DFT results

ScGeO (101) (P4/nmm, #129), top layer GeO, then Sc by r2SCAN meta-GGA → vacuum work function 4.30 eV
Mn₅Sn₇ (100) (I4mm, #107), top layer half a layer of Sn, then half a layer of Mn and Mn by r2SCAN meta-GGA → vacuum work function 4.33 eV
Sc₄Rh₃Ir (312) (P4/mmm, #123) by r2SCAN meta-GGA → vacuum work function 3.43 eV
CaGa₂ (101̄0) (P6₃/mmc, #194), top layer Ca, then Ga by r2SCAN meta-GGA → vacuum work function 2.26 eV
antiperovskite Ti₃TlN (110) by DFT (PBEsol) → vacuum work function 3.78 eV
Mg₂PtSi (0001) (P6₃/mmc, #194) by r2SCAN meta-GGA → vacuum work function 2.08 eV
W₂MnB₂ (100) (P4/mbm, #127) by r2SCAN meta-GGA → vacuum work function 4.33 eV
Y₃Cu₂Zn₄ (001) (C2/m, #12), 7.6 Å thick by r2SCAN+SOC → vacuum work function 3.67 eV
Zr₂Zn (100) (I4/mmm, #139) by r2SCAN meta-GGA → vacuum work function 3.58 eV
Pd₄AuSn (100) (C2/m, #12), 12.5 Å thick by r2SCAN meta-GGA → vacuum work function 4.41 eV
In₈GaSn₆ (101̄1) (R3̄, #148), 13.6 Å thick by r2SCAN meta-GGA → vacuum work function 4.07 eV
TiTa₂Si₂ (100) (P4/mbm, #127), 6.6 Å thick by r2SCAN meta-GGA → vacuum work function 4.28 eV
BaFeNiAs₂ (101) (I4̄m2, #119), top layer half a layer of Ba, then Ni by r2SCAN meta-GGA → vacuum work function 2.47 eV
RuRh₂ (001) (I4/mmm, #139), 11.3 Å thick by MS-PBEl → vacuum work function 4.66 eV
SrPt₂InSb (010) (P2₁/m, #11), 9.0 Å thick by HSE06 hybrid DFT (remark: doubtful: the cells may differ in a second way, such as a distortion that only some of them made, so their differences needn't come from the stated change) → vacuum work function 3.83 eV
ThPt₂Ge₂ (101) (P4/nmm, #129) by r2SCAN meta-GGA → vacuum work function 3.41 eV
Ti₅Sn₃ (112̄2) (P6₃/mcm, #193) by r2SCAN+rVV10 → vacuum work function 4.10 eV
ScAl3 (R-3m), (10-11) surface, ending in ScAl over Sc by r2SCAN meta-GGA → vacuum work function 3.64 eV
1T-LiTiS₂ (101̄1) by r2SCAN+rVV10 → vacuum work function 3.71 eV
Y5Te3 (Pnma), (021) surface by r2SCAN meta-GGA → vacuum work function 3.14 eV
GeSbTe₃, Pb_Sb center in a sheet, site fraction 1/8 by DFT (PBEsol) → vacuum work function 4.93 eV
eta-Ti₃NiAl₂O (111), top layer half a layer of Ti, then 3 Al by r2SCAN meta-GGA → vacuum work function 3.36 eV
TiW₃ (011) (Immm, #71), top layer Ti, then W by r2SCAN meta-GGA → vacuum work function 3.35 eV
Pt6Ge3Si (Amm2), (010) surface, 5.2 Å film by BEEF-vdW → vacuum work function 5.24 eV
LaMnB₄ (221) (Cmmm, #65) by r2SCAN meta-GGA → vacuum work function 3.27 eV
tetragonal WSi2 (I4/mmm), (103) surface by r2SCAN+rVV10 → vacuum work function 4.61 eV [observed: WSi2 (I4/mmm): work function 4.7 eV (approximate mid-value of reported values)]
Y₈InSe₄ (101) (I4/m, #87), 7.5 Å thick by HISS → vacuum work function 2.94 eV
Nb₃P (110) (P4₂/n, #86) by r2SCAN meta-GGA → vacuum work function 3.40 eV
Mn4Co3 (R-3), (10-11) surface, ending in half a plane of Mn over Mn and Co by r2SCAN meta-GGA → vacuum work function 4.00 eV
Ta₃VO₈ (201̄) (Cm, #8), top layer V, then O by r2SCAN meta-GGA → vacuum work function 3.49 eV
CaScPt2Ga2 (P-3m1), (11-20) surface, 8.7 Å film by HSE06 hybrid DFT → vacuum work function 3.79 eV
luberoite (Pt₅Se₄), (102̄) facet by r2SCAN meta-GGA → vacuum work function 5.24 eV